r²SCAN run on tantalum monosulfide (P6_3/mmc) finished: mean atomic volume = 15 Å3/atom
r²SCAN run on BaPdPtO6 (P312) finished: mean atomic volume = 15 Å3/atom
r²SCAN run on YIr3Si2 (P6/mmm) finished: mean atomic volume = 16 Å3/atom
PET-OMat-S (machine-learned potential) run on Ti2CuAl (P4/mmm) finished: mean atomic volume = 15 Å3/atom
rev-vdW-DF2 run on CuNCO (P21/m) finished: mean atomic volume = 14 Å3/atom
r²SCAN run on ScRhIr2B2 (Cmmm) finished: mean atomic volume = 13 Å3/atom
r²SCAN+rVV10 run on BaSr2Ir (Cmcm) finished: mean atomic volume = 38 Å3/atom
r²SCAN+rVV10 run on BaAgAsSe3 (C2/m) finished: mean atomic volume = 28 Å3/atom
r²SCAN+rVV10 run on PbSiC2 (Pmm2) finished: mean atomic volume = 16 Å3/atom
r²SCAN run on Tl2BaTe2 (R-3m) finished: mean atomic volume = 40 Å3/atom
r²SCAN run on SrS2 (C2/c) finished: mean atomic volume = 26 Å3/atom
GGA-PBEsol run on Zn3PI3 (Pm), -2.4% axial strain in the [100] direction finished: mean atomic volume = 28 Å3/atom
r²SCAN run on LiPtGa (P6_3/mmc) finished: mean atomic volume = 15 Å3/atom
r²SCAN run on Ru2Ga (I4/mmm) finished: mean atomic volume = 14 Å3/atom
r²SCAN run on dicobalt germanide (Pnma) finished: mean atomic volume = 11 Å3/atom
GGA-PBEsol run on AgAu (R-3m) finished: mean atomic volume = 17 Å3/atom